Calculated properties

Task: estimate the r²SCAN result for Hf3GeO8 [I-42m, no. 121].
Answer: volume 10.8 Å³/atom

Task: estimate the GGA-PBEsol result for Sc2AsPO8 [Amm2, no. 38].
Answer: volume 12.3 Å³/atom

Q: What does BLYP+D4+SOC give for FrLi3S2 [P-3m1, no. 164]?
A: The volume is 33.5 Å³/atom.

Task: estimate the r²SCAN+SOC result for Mg2LaAg2 [I4/mmm, no. 139].
Answer: volume 23.9 Å³/atom

Task: estimate the r²SCAN result for InAlSn [P3, no. 143].
Answer: volume 26.7 Å³/atom

Task: estimate the r²SCAN result for Nb3Rh3Pd2 [Immm, no. 71].
Answer: volume 15.3 Å³/atom

Q: What does r²SCAN give for NaCa2RhO4 [Cmmm, no. 65]?
A: The volume is 12.2 Å³/atom.

Q: What does r²SCAN+D4 give for Li6BiTe2 [P-3m1, no. 164]?
A: The volume is 23.2 Å³/atom.